## orthorhombic Li$_2$IBr·2H$_2$O (space group #25)
r²SCAN+rVV10 results
shortest interatomic distance between layers: 2.50 Å